* BaAu2P4 [Fddd]: HSE06 calculated bandgap 0.68 eV